Simulation summary

| compound | symmetry | system | method | remark | Seebeck coefficient at 300 K (doping 1e+18 per cm³) [μV/K] | Seebeck coefficient at 300 K (doping 1e+19 per cm³) [μV/K] | Seebeck coefficient at 300 K (doping 1e+20 per cm³) [μV/K] |
|---|---|---|---|---|---|---|---|
| ordered Mg<sub>0.4</sub>Zn<sub>0.6</sub>Se<sub>0.2</sub>S<sub>0.8</sub> | No. 119 | conduction-band electrons | r2SCAN + SOC | - | -302 | -127 | -34 |
| cubic CsSnCl3 | Pm-3m | electrons | r2SCAN + SOC | The undoped crystal's own electrons and holes change the coefficient by 10 μV/K or more up to 10¹⁸ per cm³ at 900 K, and the second set's often at heavier doping and lower temperature too. Those values hang on the gap, and on giving electrons and holes the same relaxation time. r2SCAN usually makes a gap too narrow. HSE06 gives these bands a gap of 0.81 eV | -256 | -113 | -54 |